Computed values

When monoclinic RbGaCl3 (space group C2/m) is calculated with DFT-LDA (remark: doubtful: it includes the strain energy of another functional's geometry), the formation energy is -1.6 eV per atom. When monoclinic Rb3WI2F6 (space group C2/m) is calculated with HSE06 hybrid DFT, the size of the largest magnetic moment inside any tungsten atomic sphere is 0.44 μ_B.